C3H4AgN3 (Pna2_1, #33), conduction electrons / HSE06 + SOC / Seebeck coefficient at 900 K and a carrier concentration of 1e+18 cm⁻³: -757 uV/K / Seebeck coefficient at 900 K and a carrier concentration of 1e+19 cm⁻³: -559 uV/K / Seebeck coefficient at 900 K and a carrier concentration of 1e+20 cm⁻³: -361 uV/K / Seebeck coefficient at 900 K and a carrier concentration of 1e+21 cm⁻³: -165 uV/K
Ga3Ca3SbSi2O14 (P321, #150), conduction electrons / HSE06 + SOC / Seebeck coefficient at 900 K and a carrier concentration of 1e+18 cm⁻³: -535 uV/K / Seebeck coefficient at 900 K and a carrier concentration of 1e+19 cm⁻³: -338 uV/K / Seebeck coefficient at 900 K and a carrier concentration of 1e+20 cm⁻³: -156 uV/K
AuSr2P (P2_1/m, #11), positive charge carriers (holes) / r²SCAN + SOC (remark: The undoped crystal's own electrons and holes change the coefficient by 10 μV/K or more up to 10¹⁹ per cm³ at 900 K, and the second set's often at heavier doping and lower temperature too. Those values hang on the gap, and on giving electrons and holes the same relaxation time. r2SCAN usually makes a gap too narrow. HSE06 gives these bands a gap of 1.18 eV) / Seebeck coefficient at 900 K and a carrier concentration of 1e+18 cm⁻³: 263 uV/K / Seebeck coefficient at 900 K and a carrier concentration of 1e+19 cm⁻³: 558 uV/K / Seebeck coefficient at 900 K and a carrier concentration of 1e+20 cm⁻³: 373 uV/K / Seebeck coefficient at 900 K and a carrier concentration of 1e+21 cm⁻³: 188 uV/K
defect chalcopyrite cadmium gallium selenide, conduction electrons / r²SCAN + SOC / Seebeck coefficient at 900 K and a carrier concentration of 1e+18 cm⁻³: -418 uV/K / Seebeck coefficient at 900 K and a carrier concentration of 1e+19 cm⁻³: -228 uV/K / Seebeck coefficient at 900 K and a carrier concentration of 1e+20 cm⁻³: -87 uV/K
LiAlTe2 (lithium aluminum telluride) (I-42d, #122), positive charge carriers (holes) / r²SCAN + SOC / Seebeck coefficient at 900 K and a carrier concentration of 1e+18 cm⁻³: 681 uV/K / Seebeck coefficient at 900 K and a carrier concentration of 1e+19 cm⁻³: 483 uV/K / Seebeck coefficient at 900 K and a carrier concentration of 1e+20 cm⁻³: 293 uV/K / Seebeck coefficient at 900 K and a carrier concentration of 1e+21 cm⁻³: 129 uV/K
Pt2S3 (platinum sesquisulfide) (R-3m, #166), positive charge carriers (holes) / HSE06 + SOC / Seebeck coefficient at 900 K and a carrier concentration of 1e+18 cm⁻³: 15 uV/K / Seebeck coefficient at 900 K and a carrier concentration of 1e+19 cm⁻³: 15 uV/K / Seebeck coefficient at 900 K and a carrier concentration of 1e+20 cm⁻³: 15 uV/K / Seebeck coefficient at 900 K and a carrier concentration of 1e+21 cm⁻³: 12 uV/K
Bi2CaO4 (Imma, #74), conduction electrons / r²SCAN + SOC / Seebeck coefficient at 900 K and a carrier concentration of 1e+18 cm⁻³: -708 uV/K / Seebeck coefficient at 900 K and a carrier concentration of 1e+19 cm⁻³: -512 uV/K / Seebeck coefficient at 900 K and a carrier concentration of 1e+20 cm⁻³: -316 uV/K / Seebeck coefficient at 900 K and a carrier concentration of 1e+21 cm⁻³: -131 uV/K
wurtsalt ZrZnN2, positive charge carriers (holes) / r²SCAN + SOC / Seebeck coefficient at 900 K and a carrier concentration of 1e+18 cm⁻³: 700 uV/K / Seebeck coefficient at 900 K and a carrier concentration of 1e+19 cm⁻³: 502 uV/K / Seebeck coefficient at 900 K and a carrier concentration of 1e+20 cm⁻³: 310 uV/K / Seebeck coefficient at 900 K and a carrier concentration of 1e+21 cm⁻³: 163 uV/K